Computed values

According to rev-vdW-DF2, Ca2InSbSe4 [Cmmm] has a net moment of 0.00 μB/atom.

At the r²SCAN level, cubic La$_3$Ru$_4$Sn$_4$ [I-43m] shows a net moment of 0.00 μB/atom.

According to r²SCAN, tetragonal Na$_2$CaPaF$_9$ [P4/mmm] has a net moment of 0.00 μB/atom.

At the r2SCAN+rVV10 level, Au5Ga4Sb3 [R-3m] shows a net moment of 0.00 μB/atom.

According to PBE, orthorhombic Cs$_2$AuP [Cmcm] has a net moment of 0.00 μB/atom.

According to PBE, BaB2O3F2 [R32] has a net moment of 0.00 μB/atom.

According to PBE, tetragonal SrLaTe$_2$ [P4/nmm] has a net moment of 0.00 μB/atom.

At the r²SCAN level, cubic NaYS$_2$ [Fd-3m] shows a net moment of 0.00 μB/atom.

At the r²SCAN level, hexagonal LuMn$_6$Ga$_2$Sn$_4$ [P6/mmm] shows a net moment of 0.00 μB/atom.

At the PBE level, orthorhombic Sc$_3$FeC$_4$ [Immm] shows a net moment of 0.00 μB/atom.

At the r²SCAN level, orthorhombic K$_3$BAs$_2$ [Immm] shows a net moment of 0.00 μB/atom.

According to r2SCAN+D4, triclinic P$_2$SeSBr$_4$ [P1] has a net moment of 0.00 μB/atom.